{"formula": "GaInO3", "sg": "No. 148", "xc": "DFT-r2SCAN", "unit-cell volume (hexagonal axes, Z = 6) [Å³]": 333.8}
{"formula": "Ti2HfCN2", "sg": "No. 15", "xc": "DFT-PBEsol", "unit-cell volume (24 atoms) [Å³]": 247.0}
{"formula": "CaPuF6", "sg": "No. 225", "xc": "DFT-r2SCAN", "unit-cell volume [Å³]": 681.9, "number of atoms in the cell": 32}
{"formula": "Sr2Co3O5", "sg": "No. 71", "xc": "DFT-r2SCAN", "remark": "doubtful: the cell isn't fully relaxed", "unit-cell volume [Å³]": 248.6, "number of formula units Z": 2}